Task: estimate the r2SCAN result for MgHf4Co5 (space group P4/mmm).
Answer: stiffness coefficient c11 252 GPa, stiffness coefficient c12 83.6 GPa, stiffness coefficient c13 66.1 GPa, stiffness coefficient c33 237 GPa, stiffness coefficient c44 72.4 GPa and stiffness coefficient c66 89.9 GPa

Task: estimate the r2SCAN+rVV10 result for CoOs(NH3)6(SCN)6 (space group P-1, #2).
Answer: stiffness coefficient c11 37.2 GPa, stiffness coefficient c12 16.1 GPa, stiffness coefficient c13 15.8 GPa, stiffness coefficient c22 35.9 GPa, stiffness coefficient c23 16.4 GPa and stiffness coefficient c33 29.6 GPa

Q: What does r2SCAN give for Sr2CaMoO6 (space group P21/c)?
A: The stiffness coefficient c46 is 6.7 GPa.

Q: What does r2SCAN+rVV10 give for C14H14MnN10 (space group P-1)?
A: The stiffness coefficient c11 is 30.8 GPa, the stiffness coefficient c12 is 10.9 GPa, the stiffness coefficient c13 is 18.5 GPa, the stiffness coefficient c22 is 21.4 GPa, the stiffness coefficient c23 is 11.4 GPa and the stiffness coefficient c33 is 28.1 GPa.

Task: estimate the r2SCAN result for Cr3NiS6 (space group R-3, #148).
Answer: stiffness coefficient c11 144 GPa, stiffness coefficient c12 44.8 GPa, stiffness coefficient c13 44.7 GPa, stiffness coefficient c33 90.2 GPa, stiffness coefficient c44 34.5 GPa and stiffness coefficient c14 0.1 GPa

Q: What does r2SCAN give for BaCu5P2Pd (space group P4/mmm, #123)?
A: The stiffness coefficient c11 is 155 GPa, the stiffness coefficient c12 is 26.1 GPa, the stiffness coefficient c13 is 59.7 GPa, the stiffness coefficient c33 is 114 GPa, the stiffness coefficient c44 is 37.5 GPa and the stiffness coefficient c66 is 4.9 GPa.

Task: estimate the r2SCAN result for AlCu (space group Cmcm, #63).
Answer: stiffness coefficient c44 84.0 GPa, stiffness coefficient c55 43.2 GPa and stiffness coefficient c66 8.3 GPa

Task: estimate the r2SCAN+rVV10 result for La2MgTe5Zn (space group Cmc21, #36).
Answer: stiffness coefficient c44 24.3 GPa, stiffness coefficient c55 32.2 GPa and stiffness coefficient c66 27.2 GPa

Q: What does r2SCAN give for BiO4Sc (space group Cmmm, #65)?
A: The stiffness coefficient c11 is 394 GPa, the stiffness coefficient c12 is 6.7 GPa, the stiffness coefficient c13 is 124 GPa, the stiffness coefficient c22 is 298 GPa, the stiffness coefficient c23 is 115 GPa and the stiffness coefficient c33 is 344 GPa.

Task: estimate the r2SCAN result for CuLa2Ni3 (space group Fmmm, #69).
Answer: stiffness coefficient c44 17.8 GPa, stiffness coefficient c55 21.4 GPa and stiffness coefficient c66 21.6 GPa

Task: estimate the r2SCAN result for monazite-type neodymium arsenate.
Answer: stiffness coefficient c46 -8.9 GPa

Task: estimate the r2SCAN result for La4N5Ta (space group I4, #79).
Answer: stiffness coefficient c11 240 GPa, stiffness coefficient c12 89.6 GPa, stiffness coefficient c13 75.0 GPa, stiffness coefficient c33 168 GPa, stiffness coefficient c44 63.3 GPa and stiffness coefficient c66 86.6 GPa

Task: estimate the r2SCAN+rVV10 result for BiSnY2 (space group Cmcm, #63).
Answer: stiffness coefficient c11 110 GPa, stiffness coefficient c12 26.3 GPa, stiffness coefficient c13 66.6 GPa, stiffness coefficient c22 144 GPa, stiffness coefficient c23 16.3 GPa and stiffness coefficient c33 107 GPa

Task: estimate the r2SCAN+U and HSE06 result for Mg3Co2O7 (space group Cmc21).
Answer: stiffness coefficient c11 317 GPa, stiffness coefficient c12 105 GPa, stiffness coefficient c13 119 GPa, stiffness coefficient c22 301 GPa, stiffness coefficient c23 120 GPa and stiffness coefficient c33 348 GPa

Task: estimate the r2SCAN result for chalcopyrite zinc tin phosphide.
Answer: stiffness coefficient c11 112 GPa, stiffness coefficient c12 54.3 GPa, stiffness coefficient c13 54.4 GPa, stiffness coefficient c33 115 GPa, stiffness coefficient c44 57.2 GPa and stiffness coefficient c66 56.8 GPa

Task: estimate the r2SCAN+rVV10 result for C8H6N6NiZn (space group C2/c).
Answer: stiffness coefficient c46 1.0 GPa